Calculations on white tin (tin) with r2SCAN yield a volume of the conventional unit cell of 110.5 Å³, a number of atoms in the cell of 4 and a volume per atom of 27.61 Å³.